Computed values

Within Boltzmann equation in r2SCAN, Cs₂KCd₃P₃ in P6̄2m (temperature: 300) is found to have a Tr(κ_L)/3 at 300 K from DFT (r2SCAN) and the Boltzmann transport equation of 0.87 W m-1 K-1.
Within r2SCAN meta-GGA, KIrCl₄F₂ in C2/c is found to have a magnetic energy difference ΔE = E_other − E_FM (lowest-energy other order) of -8 meV per magnetic atom.
Within a learned potential, which relaxed it where DFT didn't, CsMgPt₅Bi₂ in P4/mmm is found to have a MLIP-relaxed volume of 22.24 Å3/atom, a formation energy E_f from a purely MLIP-based relaxation of -0.414 eV per atom and a MLIP hull distance at the MLIP-optimized geometry of -10 meV atom⁻¹.
Within r2SCAN meta-GGA, bismuth arsenide in R3m is found to have a plasmonic FOM (−Re ε/Im ε) at 633 nm of 0.19, a power reflection coefficient at 633 nm of 75 % and a difference in reflectivity between polarization directions at a wavelength of 633 nm of 5 points.